Computed values

- AuMoV<sub>2</sub> [P4/mmm]: TPSS unit cell volume 59.43 Å³, number of formula units Z 1
- Nb4V2C3 [P31m]: mBEEF unit cell volume 115.7 Å³, number of formula units Z 1
- CuGe<sub>2</sub>Mg<sub>3</sub>Y<sub>3</sub> [P-62m]: PET-MAD-S 1.6 (machine-learned potential) unit cell volume 194.5 Å³, number of atoms in the cell 9
- BiGaO<sub>3</sub> [R-3c]: GGA-PBE unit cell volume (hexagonal axes) 362.2 Å³, number of atoms in the cell 30
- L10-ordered GaMn: GGA-PBEsol (remark: not the ground state) unit cell volume 25.61 Å³, number of atoms in the cell 2, volume per atom 12.80 Å³
- I<sub>2</sub>Sc<sub>2</sub>Sn [R-3m]: r2SCAN+rVV10 unit cell volume (hexagonal axes) 458.6 Å³, number of formula units Z 3
- COs<sub>2</sub>Zr<sub>4</sub> [Fd-3m]: r²SCAN unit cell volume (112 atoms) 1934 Å³
- IrMg<sub>4</sub>Pt<sub>2</sub> [R-3m]: r²SCAN unit cell volume (hexagonal axes, Z = 3) 359.7 Å³
- xenotime YPO4 [I41/amd]: r²SCAN unit cell volume (Z = 4) 286.3 Å³
- AgIn<sub>2</sub>N [P4/mmm]: PET-OMat-S (machine-learned potential) unit cell volume 101.7 Å³, number of formula units Z 1, volume per atom 25.43 Å³
- Au<sub>6</sub>SnZn<sub>12</sub> [R-3m]: r²SCAN unit cell volume (hexagonal axes) 987.2 Å³, number of formula units Z 3
- Si<sub>5</sub>Sn [Imm2]: r²SCAN unit cell volume 266.2 Å³, number of formula units Z 2